First-principles data

Ga2Ca3N4 [#15], interstitial Ga (Ga_i) by r²SCAN with HSE06 band edges → transition level (+3/+1) above Ev 1.91 eV, transition level (+3/+1) below Ec 1.28 eV, transition level (+1/-1) above Ev 2.32 eV, transition level (+1/-1) below Ec 0.86 eV, double acceptor level (-1/-2) above Ev 2.42 eV, double acceptor level (-1/-2) below Ec 0.76 eV
Hg3Rb2S4 [#72], La replacing Hg (LaHg), 8g (0, 0.34, 0.25) by DD-RSH-CAM → double donor level (+2/+1) above Ev 0.32 eV, double donor level (+2/+1) below Ec 3.07 eV
SnSr2O4 [#64], interstitial Sr (Sr_i) by r²SCAN with HSE06 band edges (remark: further charges may be stable) → double donor level (+2/+1) above Ev 4.53 eV, double donor level (+2/+1) below Ec 0.08 eV, donor level (+1/0) below Ec 0.02 eV
SnTe3O8 [Ia-3], O vacancy, site 16c at 0.17 0.17 0.17 by r²SCAN with HSE06 band edges (remark: further charges may be stable) → transition level (+2/0) above Ev 2.73 eV, transition level (+2/0) below Ec 1.92 eV